Computed values

RuAl(110) on Hf-ended SrHfO3(101) (orthorhombic perovskite structure) was studied in r²SCAN+rVV10 (remark: this method failed a lab check: a work of adhesion's change between two substrates), where its work of separation equals 1.68 J/m², its work of adhesion (at most twice the metal's surface energy) equals 1.68 J/m² and its contact angle equals 112 degrees.

Within r²SCAN+rVV10, a RbLuS$_2$(0001) (R-3m)/Ta$_3$N$_5$(001) (Cmcm) junction is found to have a work of separation of 0.26 J/m², a shortest distance across of 3.25 Å and an interface dipole of -1.68 eV.

the Au(111)–TiSi$_2$(001) (C49 structure) interface was studied in r²SCAN+rVV10, where its work of separation equals 2.48 J/m², its work of adhesion (at most twice the metal's surface energy) equals 2.45 J/m², its contact angle equals 0 degrees and its spacing equals 1.91 Å.

a CuGaSe$_2$(110) (I-42d)/Si$_3$Ge(112) (P-4m2) [diamond structure (110)] junction was studied in r²SCAN+rVV10, where its work of separation equals 1.93 J/m², its shortest distance across equals 2.24 Å and its interface dipole equals -0.213 eV.

Within r²SCAN+rVV10, a Ti$_2$AlC(0001) (P6$_3$/mmc)/HfO$_2$(111) (Fm-3m) junction (remark: this method failed a lab check: work of separation) is found to have a work of separation of 2.19 J/m².

a LaTe(100) (Fm-3m)/HfS$_2$(0001) (P-3m1) junction was studied in r²SCAN+rVV10 (remark: this method failed a lab check: work of separation), where its work of separation equals 1.20 J/m².

Pmmn RuB2(110) on Fm-3m Au(100) was studied in r²SCAN+rVV10, where its work of separation equals 2.76 J/m², its shortest distance across equals 2.16 Å and its contact potential equals 0.120 eV.

Within r²SCAN+rVV10, an Al$_4$C$_3$(0001) (R-3m)/Ge$_2$Sb$_2$Te$_5$(0001) (P-3m1) junction is found to have a work of separation of 0.39 J/m², a shortest distance across of 3.20 Å and an interface dipole of -0.70 eV.

Cmcm TiSi2(021) on P6/mmm TaB2(10-11) was studied in r²SCAN+rVV10, where its work of separation equals 2.35 J/m², its shortest distance across equals 1.98 Å and its contact potential equals 0.34 eV.

Within r²SCAN+rVV10, the Fe(110)–MoB(110) (α-MoB structure) interface is found to have a work of separation of 4.10 J/m², a work of adhesion (at most twice the metal's surface energy) of 4.10 J/m², a contact angle of 64 degrees and a spacing of 1.44 Å.

Within r²SCAN+rVV10, a BaAg$_5$(11-21) (P6/mmm)/GaN(11-20) (P6$_3$mc) junction (remark: this method failed a lab check: work of separation) is found to have a work of separation of 1.35 J/m².

Pnnm RuP2(010) on Fm-3m CaO(100) was studied in r²SCAN+rVV10, where its work of separation equals 0.48 J/m², its shortest distance across equals 3.11 Å and its interface dipole equals 0.90 eV.

a ZrSi(010) (Cmcm)/La$_2$Hf$_2$O$_7$(110) (Fd-3m) junction was studied in r²SCAN+rVV10 (remark: this method failed a lab check: work of separation), where its work of separation equals 0.95 J/m².

Within r²SCAN+rVV10, a MgF$_2$(110) (P4$_2$/mnm)/C(110) (Fd-3m) junction, coincidence cell 3 is found to have a work of separation of 0.274 J/m², a shortest distance across of 2.68 Å and an interface dipole of 0.253 eV.

Within r²SCAN+rVV10, a TiW(100) (Fd-3m) [bcc (100)]/Pm(0001) (P6$_3$/mmc) junction is found to have a work of separation of 2.70 J/m², a shortest distance across of 2.92 Å and a contact potential of 0.63 eV.

a Pt(110) (Fm-3m)/YSi$_2$(103) (I4$_1$/amd) junction, coincidence cell 4 was studied in r²SCAN+rVV10, where its work of separation equals 4.49 J/m², its shortest distance across equals 2.28 Å and its contact potential equals 1.16 eV.

double-layer Cr$_3$Te$_4$ was studied in r²SCAN+rVV10 (remark: this method failed a lab check: work of separation), where its work of separation equals 0.384 J/m².

an YF$_3$(010) (Pnma)/HfO$_2$(100) (P4$_2$/nmc) junction was studied in r²SCAN+rVV10, where its work of separation equals 1.28 J/m², its shortest distance across equals 2.05 Å and its interface dipole equals 1.21 eV.

a RuO$_2$(110) (P4$_2$/mnm)/Rb$_2$PtS$_2$(011) (Immm) junction was studied in r²SCAN+rVV10 (remark: this method failed a lab check: work of separation), where its work of separation equals 0.819 J/m².

F-43m ZnSe(110) on Pnma SrY2O4(001) was studied in r²SCAN+rVV10, where its work of separation equals 0.677 J/m², its shortest distance across equals 1.92 Å and its interface dipole equals 1.28 eV.

Within r²SCAN+rVV10, F-43m CdS(110) on I-42d ZnCN2(110) is found to have a work of separation of 0.65 J/m², a shortest distance across of 2.29 Å and an interface dipole of -0.51 eV.

Within r²SCAN+rVV10, a Zn$_2$SnO$_4$(010) (Imma) [spinel (110)]/MgO(100) (Fm-3m) junction is found to have a work of separation of 1.37 J/m², a shortest distance across of 2.03 Å and an interface dipole of 1.43 eV.

F-43m GaP(110) on P-1 HfZrO4(001) [baddeleyite (001)] was studied in r²SCAN+rVV10, where its work of separation equals 0.89 J/m², its shortest distance across equals 1.89 Å and its interface dipole equals -0.21 eV.

Within r²SCAN+rVV10, a CoCr$_2$O$_4$(111) (Fd-3m)/MoTe$_2$(0001) (P6$_3$/mmc) junction is found to have a work of separation of 0.37 J/m², a shortest distance across of 2.72 Å and an interface dipole of 0.52 eV.

Within r²SCAN+rVV10, a Ba$_3$In$_2$O$_6$(001) (I4/mmm)/Ba$_2$ZnN$_2$(001) (I4/mmm) junction is found to have a work of separation of 1.55 J/m², a shortest distance across of 2.46 Å and an interface dipole of 1.31 eV.

Within r²SCAN+rVV10, P63cm YInO3(10-10) on Pn-3m Cu2O(110) is found to have a work of separation of 1.60 J/m², a shortest distance across of 1.84 Å and an interface dipole of -0.54 eV.

Ia-3 Dy2O3(110) on P-4m2 Si3Ge(112) [diamond structure (110)] was studied in r²SCAN+rVV10, where its work of separation equals 2.04 J/m², its shortest distance across equals 1.70 Å and its interface dipole equals -3.31 eV.

Fm-3m Cu(111) on Imma Ca3GeO(121) was studied in r²SCAN+rVV10 (remark: this method failed a lab check: work of separation), where its work of separation equals 1.30 J/m².

Within r²SCAN+rVV10, a PdCoO$_2$(01-12) (R-3m)/TlBiTe$_2$(11-20) (R-3m) junction (remark: this method failed a lab check: work of separation) is found to have a work of separation of 0.84 J/m².

Within r²SCAN+rVV10, a Cu$_2$O(110) (Pn-3m)/BAs(110) (F-43m) junction is found to have a work of separation of 1.08 J/m², a shortest distance across of 2.10 Å and an interface dipole of -0.39 eV.

an Al(100) (Fm-3m)/Ba$_3$Nb$_2$O$_8$(01-12) (R-3m) junction was studied in r²SCAN+rVV10 (remark: this method failed a lab check: work of separation), where its work of separation equals 0.765 J/m².

Within r²SCAN+rVV10, an Ag(100) (Fm-3m)/PbO(100) (Pbcm) junction (remark: this method failed a lab check: work of separation) is found to have a work of separation of 0.668 J/m².